formula & symmetry & case & theory & remark & result \\
\hline
Cu2Ga2SeS3 & C2 & self-trapped electron & r2SCAN meta-GGA & no self-trapped carrier was found & E_ST 0.00 eV \\
RbLiHfS3 & Cmcm & electron self-trapping & r2SCAN meta-GGA & no self-trapped carrier was found & E_ST 0.00 eV \\
Zn4Se3S & P-43m & small hole polaron & r2SCAN meta-GGA & no self-trapped carrier was found & E_ST 0.00 eV \\
Ag6Mo10O33 & P-1 & electron self-trapping & r2SCAN meta-GGA & - & E_ST 0.36 eV; depth of the level below the bottom of the conduction band 0.97 eV; structural distortion energy ΔE_dist 0.61 eV; activation energy for hopping 0.13 eV \\
LiSr2(CN2)Br3 & Fd-3m & small hole polaron & r2SCAN meta-GGA & - & E_ST 0.70 eV; E_t − E_v 1.60 eV; structural distortion energy ΔE_dist 0.90 eV; activation energy for hopping 0.13 eV \\
MgScGaO4 & Imma & small hole polaron & r2SCAN meta-GGA & - & E_ST 0.59 eV; E_t − E_v 1.88 eV; structural distortion energy ΔE_dist 1.29 eV; activation energy for hopping 0.05 eV \\
CsYCdSe3 & Cmcm & self-trapped hole & r²SCAN+rVV10 & - & E_ST 0.10 eV; E_t − E_v 0.99 eV; structural distortion energy ΔE_dist 0.89 eV \\
Ag2Ga2TeSe3 & C2 & small hole polaron & r²SCAN+rVV10 & no self-trapped carrier was found & E_ST 0.00 eV \\
zinc hexafluorostannate & R-3 & small hole polaron & r2SCAN meta-GGA & - & E_ST 1.14 eV; E_t − E_v 2.52 eV; structural distortion energy ΔE_dist 1.38 eV; activation energy for hopping 0.47 eV \\
triclinic tungsten(VI) oxide & - & electron self-trapping & r2SCAN meta-GGA & no self-trapped carrier was found & E_ST 0.00 eV \\
monoclinic GaAlO3 & C2/m & electron self-trapping & r2SCAN meta-GGA & no self-trapped carrier was found & E_ST 0.00 eV \\
LiNbO3-type MgTiO3 & R3c & self-trapped electron & r2SCAN meta-GGA & - & E_ST 0.50 eV; depth of the level below the bottom of the conduction band 1.36 eV; structural distortion energy ΔE_dist 0.86 eV; activation energy for hopping 0.09 eV \\